Computed values

KIn5S8 in C2/m / r2SCAN / unit cell volume: 670.9 Å³ / number of atoms in the cell: 28
Hf4Ti2Ta6Re3Au4 in Cmmm, no. 65 / PBEsol / unit cell volume (76 atoms): 1330 Å³
W5MoN6 in P-6m2, no. 187 / PBEsol / unit cell volume (Z = 1): 120.5 Å³
Rh2AgIn3 in P4/mmm, no. 123 / HSE06 / unit cell volume (Z = 1): 105.6 Å³ / volume per atom: 17.61 Å³
Cs2Ag2ZrTe4 in C222, no. 21 / PBE / unit cell volume: 690.1 Å³ / number of formula units Z: 2
ScTaO2S2 in R-3m, no. 166 / PBEsol / unit cell volume (hexagonal axes, Z = 3): 260.2 Å³
La2S3 in Fddd, no. 70 / r2SCAN / unit cell volume (80 atoms): 2546 Å³
NbCo4Al5 in P4/mmm, no. 123 / PET-OMat-S (machine-learned potential) / unit cell volume (Z = 1): 126.2 Å³
Cs2CoFeO6 in P21/m, no. 11 / r2SCAN+U / unit cell volume (Z = 2): 379.2 Å³
TaRu2RhAl2 in P4mm, no. 99 / PBEsol / unit cell volume (Z = 1): 84.47 Å³
Co2IrNiAs2 in P-62m, no. 189 / PET-OMat-S (machine-learned potential) / unit cell volume: 236.1 Å³ / number of atoms in the cell: 18
La2NiP in Cmcm, no. 63 / r2SCAN+rVV10 / unit cell volume: 416.6 Å³ / number of atoms in the cell: 16
FeBe in P63/mmc, no. 194 / PBE / unit cell volume (12 atoms): 111.7 Å³ / volume per atom: 9.310 Å³
ScInS3 in R3c, no. 161 / PET-OMat-S (machine-learned potential) / unit cell volume (hexagonal axes): 665.4 Å³ / number of atoms in the cell: 30 / volume per atom: 22.18 Å³
Zn3MnO4 in R3m, no. 160 / r2SCAN+U+rVV10 / unit cell volume (hexagonal axes, Z = 3): 288.7 Å³ / volume per atom: 12.03 Å³
VTaSi4 in Amm2 / PBE / unit cell volume: 170.5 Å³ / number of formula units Z: 2